compound  symmetry  functional  n-type carrier mobility at 600 K computed with AMSET [cm²/(V s)]  maximum n-type power factor at 600 K (AMSET) [μW/(cm K²)]  n-type Seebeck coefficient S (10¹⁹ cm⁻³, 600 K, AMSET) [μV/K]  peak n-type ZT at 600 K with an assumed lattice thermal conductivity  AMSET electron mobility along the second-best axis at 600 K [cm²/(V s)]  Fröhlich scattering rate for electrons in the pristine material at 600 K [per ps]
BiGeTe3  P-31m  AMSET without the carriers' screening of phonons (r2SCAN's bands fitted to HSE06's, with spin-orbit coupling)  248  4.7  -132  0.20  336  56.8
Sr2CaP2  Cmc21  AMSET without the carriers' screening of phonons (r2SCAN's bands fitted to HSE06's, with spin-orbit coupling)  15  3.2  -293  0.16  9  230.2